Computed values

Calculations on an isolated Te solute atom in D88 V$_{5}$Si$_{3}$ with DFT (r2SCAN) (remark: it replaces Si) yield a volume change ΔV of 8.9 Å³ per solute atom.